According to r2SCAN, Nb3Y2Si4 in P21/c has a principal EFG component V_zz at the Y site of 3.26 ×10²¹ V/m² and an asymmetry parameter η of the Y EFG tensor of 0.93. According to r²SCAN+rVV10, InBiSrCl6 in P-31c has a principal EFG component V_zz at the Sr site of 2.31 ×10²¹ V/m², an asymmetry parameter η of the Sr EFG tensor of 0.00, a Sr quadrupolar coupling constant C_Q (absolute value) of 17.0 MHz, a max. NQR freq. (Sr) of 2.84 MHz, a principal EFG component V_zz at the Bi site of 3.04 ×10²¹ V/m² and an asymmetry parameter η of the Bi EFG tensor of 0.00. According to r2SCAN, Na4Pu3HfS8 in R-3m has a principal EFG component V_zz at the Hf site of -1.64 ×10²¹ V/m², an asymmetry parameter η of the Hf EFG tensor of 0.00, a Hf quadrupolar coupling constant C_Q (absolute value) of 133 MHz and a max. NQR freq. (Hf) of 28.6 MHz. At the r2SCAN level, ZnCo5Ti2B2 in P4/mbm shows a principal EFG component V_zz at the Ti site of 1.98 ×10²¹ V/m², an asymmetry parameter η of the Ti EFG tensor of 0.82, a Ti quadrupolar coupling constant C_Q (absolute value) of 11.8 MHz, a max. NQR freq. (Ti) of 2.35 MHz, a principal EFG component V_zz at the Zn site of 1.18 ×10²¹ V/m² and an asymmetry parameter η of the Zn EFG tensor of 0.00. At the r2SCAN level, Sc2SiS in Cmcm shows a principal EFG component V_zz at the Si site of -2.76 ×10²¹ V/m², an asymmetry parameter η of the Si EFG tensor of 0.15, a principal EFG component V_zz at the S site of -1.28 ×10²¹ V/m², an asymmetry parameter η of the S EFG tensor of 0.33, a S quadrupolar coupling constant C_Q (absolute value) of 2.14 MHz and a max. NQR freq. (S) of 1.09 MHz. At the r2SCAN level, IrNi2Ca2 in C2/c shows a principal EFG component V_zz at the Ca site of -2.31 ×10²¹ V/m², an asymmetry parameter η of the Ca EFG tensor of 0.67, a Ca quadrupolar coupling constant C_Q (absolute value) of 2.28 MHz, a max. NQR freq. (Ca) of 0.465 MHz and a principal EFG component V_zz at the Ni site of 3.36 ×10²¹ V/m². According to r2SCAN, CaLa3Pt2 in Pmc21 has a principal EFG component V_zz at the Ca site of 0.71 ×10²¹ V/m², an asymmetry parameter η of the Ca EFG tensor of 0.70, a Ca quadrupolar coupling constant C_Q (absolute value) of 0.699 MHz and a max. NQR freq. (Ca) of 0.142 MHz. According to r2SCAN, Fe2Pd6Au in C2/m has a principal EFG component V_zz at the Fe site of -2.14 ×10²¹ V/m² and an asymmetry parameter η of the Fe EFG tensor of 0.40.